Calculated properties

Task: estimate the r²SCAN+U result for monoclinic LaO8P2Ti in C2.
Answer: C46 -12.3 GPa

Task: estimate the r2SCAN meta-GGA result for a (001) slab of r-Al2Ti (terminated by Al over Ti).
Answer: direction-averaged surface stress (tensile positive) 2.2 N/m

Q: What does r2SCAN meta-GGA give for ScAu2Zn2 in I4/mmm?
A: The imaginary part of the interband dielectric function at 0.5 eV is 34, the imaginary part of the interband dielectric function at 0.75 eV is 22, the imaginary part of the interband dielectric function at 1 eV is 21, the imaginary part of the interband dielectric function at 1.25 eV is 23, the imaginary part of the interband dielectric function at 1.5 eV is 19 and the imaginary part of the interband dielectric function at 2 eV is 13.

Q: What does r2SCAN meta-GGA give for monoclinic HfN6Zr5 in C2/m (remark: metallic, and in good metals electrons carry most of the heat)?
A: The B/G ratio is 1.69, the longitudinal sound velocity is 7.57 km s⁻¹, the shear sound velocity is 4.36 km s⁻¹, the average sound speed v_avg is 4.84 km s⁻¹, the T_Debye is 629 K and the minimum lattice contribution to the thermal conductivity is 1.7 W/m·K.

Q: What does HSE06 hybrid DFT give for CaPtIrO6 in P-31c?
A: The high-frequency dielectric constant ε∞ is 7.76, the optical refractive index is 2.78, the refractive index anisotropy (Δn) is 1.020, the below-gap reflectance is 0.222 and the electronic contribution to the polarizability is 19.2 Å³ per formula unit.

Task: estimate the G0W0+BSE result for rhombohedral F6PbPd in R-3 ((0001) plane strained biaxially by +2%).
Answer: photon energy of the first optically allowed exciton resonance 4.563 eV and real part of the complex refractive index at 589 nm with excitonic effects 1.835

Q: What does r2SCAN meta-GGA give for cubic N2U in Fm-3m?
A: The calculated bandgap is 0.8 eV.

Task: estimate the r²SCAN+rVV10 result for a (010) slab of orthorhombic Ni2Sc2Zn in Immm (7.7 Å slab).
Answer: workfunction 4.0 eV